crystal	space group	functional	result
w-BN	P63mc	r²SCAN	quadrupole coupling size (N) 0.225 MHz; highest NQR line (N) 0.169 MHz
SnP15	P-1	r²SCAN+rVV10	shear modulus 16.4 GPa; Young's modulus 41.0 GPa; Poisson ratio 0.25; density 2.84 g/cm³; hydrostatic bulk modulus 21.6 GPa; universal anisotropy index 5.3